Compound & Space group & System & Method & Result & measured \\
\hline
Cu$_4$Si & I4/m & - & r²SCAN & convex hull distance ΔE$_{hull}$ 32 meV/atom; energy of cohesion 4.10 eV per atom; DOS at the Fermi level 0.25 per eV per atom; bare electronic specific heat coefficient γ 2.90 mJ/(mol K²); ρ 8.11 g/cm^3 & Cu4Si (phase not stated): density 7.53 g/cm³ \\
MgRu2P & Cmcm & - & PBEsol+DMFT & linear specific heat coefficient γ 5.500 mJ/(mol K²) & - \\
Co$_5$FrSe$_8$ & C2/m & - & r²SCAN & convex hull distance ΔE$_{hull}$ 35 meV/atom; DOS at the Fermi level 0.08 per eV per atom; bare electronic specific heat coefficient γ 2.8 mJ/(mol K²); ρ 6.97 g/cm^3; heat of formation with spin-orbit effects included -0.424 eV per atom & - \\
NiTa$_3$B$_3$ & Cmcm & - & r²SCAN & convex hull distance ΔE$_{hull}$ 20 meV/atom; energy of cohesion 7.50 eV per atom; DOS at the Fermi level 0.47 per eV per atom; bare electronic specific heat coefficient γ 7.70 mJ/(mol K²); ρ 13.59 g/cm^3; heat of formation with spin-orbit effects included -0.774 eV per atom & - \\
VFeGa & I4mm & - & r²SCAN & convex hull distance ΔE$_{hull}$ 101 meV/atom; energy of cohesion 4.18 eV per atom; DOS at the Fermi level 0.79 per eV per atom; bare electronic specific heat coefficient γ 5.61 mJ/(mol K²); ρ 7.56 g/cm^3 & - \\
InTa$_2$Ti$_4$ & C2/m & - & r²SCAN & convex hull distance ΔE$_{hull}$ 52 meV/atom; energy of cohesion 5.36 eV per atom; DOS at the Fermi level 0.94 per eV per atom; bare electronic specific heat coefficient γ 15.54 mJ/(mol K²); ρ 8.70 g/cm^3; heat of formation with spin-orbit effects included -0.067 eV per atom & - \\
V$_4$Ni$_4$SbTe$_7$ & Pm & double counting: fixed, bands: pbesol, kelvin: 600 & PBEsol+DMFT at 600 K with a fixed double counting & magnetic-ion character at the poorer band edge in DMFT, set to 0 if gapless or if a wide band determines the gap 0.00 %; electronic heat capacity coefficient by DMFT 56 mJ/(mol K²) & - \\
Ba2Sr2As2O & I4/mmm & - & r2SCAN+rVV10 & constant-volume heat capacity at 50 K 80.5 J/(mol K); constant-volume heat capacity at 100 K 130.2 J/(mol K); constant-volume heat capacity at 200 K 158.9 J/(mol K); constant-volume heat capacity at 298 K 166.6 J/(mol K); constant-volume heat capacity at 600 K 172.2 J/(mol K); constant-volume heat capacity at 1000 K 173.6 J/(mol K) & - \\